According to DFT (r2SCAN), Li4CuTeO6 (C2) has a splitting between the top valence band and the next same-spin band of 0.35 eV. At the r2SCAN+U level, Fr3V3O8 (P-3m1) shows a splitting between the top valence band and the next same-spin band of 0.08 eV. According to r2SCAN+U, FeHf<sub>2</sub>F<sub>11</sub> (Ibam) has a splitting between the top valence band and the next same-spin band of 0.00 eV. According to DFT (r2SCAN), HgCdF<sub>6</sub> (R-3) has a splitting between the top valence band and the next same-spin band of 0.00 eV. According to DFT (r2SCAN), Eu<sub>5</sub>SiO<sub>4</sub>Cl<sub>6</sub> (C2/c) has a splitting between the top valence band and the next same-spin band of 0.00 eV. At the r2SCAN+U level, LaBiZnFeO<sub>6</sub> (Pc) shows a splitting between the top valence band and the next same-spin band of 0.00 eV. According to r2SCAN+rVV10, Fr<sub>4</sub>RhO<sub>4</sub> (C2/m) has a splitting between the top valence band and the next same-spin band of 0.26 eV. At the DFT (r2SCAN) level, LiPuO<sub>4</sub> (P2<sub>1</sub>/c) shows a splitting between the top valence band and the next same-spin band of 0.03 eV. At the r2SCAN+rVV10 level, Rb<sub>2</sub>CoTiS<sub>4</sub> (Fddd) shows a splitting between the top valence band and the next same-spin band of 0.00 eV. At the r2SCAN+U level, MgZn<sub>2</sub>Ti<sub>3</sub>O<sub>8</sub> (C2/m) shows a splitting between the top valence band and the next same-spin band of 0.00 eV. According to r2SCAN+U+rVV10, Mg<sub>3</sub>VI<sub>8</sub> (R-3m) has a splitting between the top valence band and the next same-spin band of 0.00 eV. According to r2SCAN+U, K<sub>3</sub>Fe(PO<sub>4</sub>)<sub>2</sub> (P-3m1) has a splitting between the top valence band and the next same-spin band of 0.00 eV. According to r2SCAN+rVV10, KCeSe4 (P4/nbm) has a splitting between the top valence band and the next same-spin band of 0.00 eV. At the DFT (r2SCAN) level, Ag<sub>5</sub>Al<sub>2</sub>F<sub>12</sub> (C2/m) shows a splitting between the top valence band and the next same-spin band of 0.17 eV. At the r2SCAN+rVV10 level, FrEuPS<sub>4</sub> (P2<sub>1</sub>/m) shows a splitting between the top valence band and the next same-spin band of 0.00 eV and a splitting between the highest spin-up and highest spin-down valence states of 2.36 eV. According to r2SCAN+U, ErCrTeO6 (P-31c) has a splitting between the top valence band and the next same-spin band of 0.00 eV. According to r2SCAN+U, Cs<sub>2</sub>ZnNiF<sub>6</sub> (R-3m) has a splitting between the top valence band and the next same-spin band of 0.02 eV. At the r2SCAN+U level, LiFeV(PO<sub>4</sub>)<sub>2</sub>F<sub>2</sub> (P1) shows a splitting between the top valence band and the next same-spin band of 0.45 eV. According to r2SCAN+rVV10, CsLaMnTe3 (Cmcm) has a splitting between the top valence band and the next same-spin band of 0.00 eV. At the r2SCAN+U level, FeGa2VO6 (C2/c) shows a splitting between the top valence band and the next same-spin band of 0.18 eV. According to r2SCAN+U, Ba2Ni3F10 (C2/m) has a splitting between the top valence band and the next same-spin band of 0.01 eV. At the r2SCAN+U+rVV10 level, Tl<sub>2</sub>MnSnI<sub>6</sub> (R3) shows a splitting between the top valence band and the next same-spin band of 0.08 eV. According to DFT (r2SCAN), BaCu<sub>2</sub>(PO<sub>4</sub>)<sub>2</sub> (P-1) has a splitting between the top valence band and the next same-spin band of 0.21 eV. According to r2SCAN+rVV10, Rb<sub>3</sub>Ce<sub>2</sub>YS<sub>6</sub> (C2/m) has a splitting between the top valence band and the next same-spin band of 0.00 eV and a splitting between the highest spin-up and highest spin-down valence states of 2.04 eV.